Calculated properties

| formula | space group | functional | result |
|---|---|---|---|
| Sc4ZnGa3 | Pmm2 | DFT-r2SCAN | partial DOS of Sc 3d states at EF per eV and Sc atom 0.99; partial DOS of Zn 3d states at EF per eV and Zn atom 0.018; partial DOS of Ga 4s states at EF per eV and Ga atom 0.012; partial DOS of Ga 4p states at EF per eV and Ga atom 0.26 |
| TiRuRhZn | #99 | DFT-r2SCAN | partial DOS of Ti 3d states at EF per eV and Ti atom 0.50; partial DOS of Ru 4d states at EF per eV and Ru atom 0.43; partial DOS of Rh 4d states at EF per eV and Rh atom 0.49; partial DOS of Zn 3d states at EF per eV and Zn atom 0.018 |
| CaTiSb | #129 | DFT-r2SCAN | partial DOS of Ca 3d states at EF per eV and Ca atom 0.069; partial DOS of Ti 3d states at EF per eV and Ti atom 0.34; partial DOS of Sb 5s states at EF per eV and Sb atom 0.00; partial DOS of Sb 5p states at EF per eV and Sb atom 0.014 |
| TaRhPt2 | #123 | DFT-r2SCAN | partial DOS of Ta 5d states at EF per eV and Ta atom 0.27; partial DOS of Rh 4d states at EF per eV and Rh atom 0.20; partial DOS of Pt 5d states at EF per eV and Pt atom 0.099 |
| CuTe | #12 | DFT-r2SCAN | partial DOS of Cu 3d states at EF per eV and Cu atom 0.27; partial DOS of Te 5s states at EF per eV and Te atom 0.014; partial DOS of Te 5p states at EF per eV and Te atom 0.71 |
| inverse Heusler Fe2RhGe | - | DFT-r2SCAN | partial DOS of Fe 3d states at EF per eV and Fe atom 0.60; partial DOS of Rh 4d states at EF per eV and Rh atom 0.56; partial DOS of Ge 4s states at EF per eV and Ge atom 0.030; partial DOS of Ge 4p states at EF per eV and Ge atom 0.23 |
| La6Ru3Bi | #11 | DFT-r2SCAN | partial DOS of La 5d states at EF per eV and La atom 0.58; partial DOS of La 4f states at EF per eV and La atom 0.042; partial DOS of Ru 4d states at EF per eV and Ru atom 0.18; partial DOS of Bi 6s states at EF per eV and Bi atom 0.011; partial DOS of Bi 6p states at EF per eV and Bi atom 0.15 |
| Ca2Pd6Ge | P-3m1 | DFT-r2SCAN | partial DOS of Ca 3d states at EF per eV and Ca atom 0.17; partial DOS of Pd 4d states at EF per eV and Pd atom 0.14; partial DOS of Ge 4s states at EF per eV and Ge atom 0.065; partial DOS of Ge 4p states at EF per eV and Ge atom 0.34 |